DFT results

Calculations on Al2STe2 (space group No. 109) with HSE yield a density of 3.290 g/cm³, a mean distance to the nearest neighbour of 2.385 Å, a lattice constant a of 7.447 Å, a lattice constant c of 12.42 Å and a mean distance from the Al site to its first shell of neighbours of 2.218 Å.
Calculations on BaAu2GeTe2Se2 (space group No. 5) with r2SCAN+rVV10 yield a calculated least direct gap with spin-orbit coupling of 0.58 eV.
Calculations on Hg2NbVO6 (space group P1) with optB88-vdW yield a calculated least direct gap of 2.05 eV.
Calculations on the (011) surface of Ni4GeSi (space group Pmn21) (no spin) with r²SCAN yield a surface energy of 1.78 J/m².
Calculations on AgHS (space group Aem2) (+1.5% biaxial strain in the (100) plane) with HSE06+D3 yield a lowest optical phonon at the zone centre (negative if imaginary) of 47.95 cm⁻¹.
With r2SCAN with HSE06 band edges, we obtain for a substitutional vanadium impurity at the Pt site in BaPt2S3 (space group No. 92) (remark: further charges may be stable) a zero phonon line (electron capture at charge +1) of 1.39 eV, a relaxation energy (electron capture at charge +1) of 0.62 eV, a mean phonon energy (electron capture at charge +1) of 17 meV, a lower bound on the Huang Rhys factor (electron capture at charge +1) of 35.6, a classical barrier to nonradiative capture (electron capture at charge +1) of 0.24 eV and an emission peak if radiative (electron capture at charge +1) of 0.78 eV.
With HSE, we obtain for SrMgS2O8 (space group No. 164) a calculated smallest direct gap of 7.760 eV.
Calculations on the FeCo4Ni(11-20) surface (space group No. 156) (3.7 Å film) with r²SCAN yield a shortest distance between two atoms of 2.267 Å.
Calculations on Cu2InBSe4 (space group No. 82) with r²SCAN (remark: signs depend on the cell's orientation) yield an electrons' part of the Pockels coefficient (r51) of 3.80 pm/V, an electrons' part of the Pockels coefficient (r13) of 3.85 pm/V, an electrons' part of the Pockels coefficient (r41) of 0.73 pm/V and an electrons' part of the Pockels coefficient (r63) of 0.74 pm/V.
Calculations on BaNd3CuTe4 (space group No. 160) with r2SCAN, for the best-conducting or the mean polarisation (remark: above a zero of ε1 at 1.01 eV that is too damped to count) yield an energy of the lowest plasmon for the best-conducting or the mean polarisation of 13.38 eV.
Calculations on a substitutional Ag impurity at the Ti site (Ag_Ti) in Ti2InN MAX phase (1 in 16) with PET-OMAD-S (machine-learned potential) yield a substitution energy of 3.21 eV.
With r²SCAN, we obtain for neutral antisite Pd on the Y sublattice (Pd_Y) in Y3PdIn2Al3 (space group No. 157) (27-atom cell) a density of states within about 0.4 eV of the Fermi level of 0.393 states/eV per atom.
With r²SCAN, we obtain for Mg4Pt15Zn (space group No. 123) a volume of 15.1 Å³ per atom.
Calculations on Fe2Zn (space group No. 164) with r²SCAN yield a formation energy of 0.03 eV per atom.
Calculations on SrAsS3 (space group P1) with r2SCAN+rVV10 shifted to the HSE06 gap yield a refractive index at 589 nm (at 22° from a) of 2.28, a refractive index at 589 nm (at 41° from b) of 2.46 and a refractive index at 589 nm (nearly perpendicular to the ab plane) of 2.52.
Calculations on Mn(SO4)(OH)·2H2O (space group No. 14) with r2SCAN+U+rVV10 yield a magnetic moment of 0.29 μB per atom.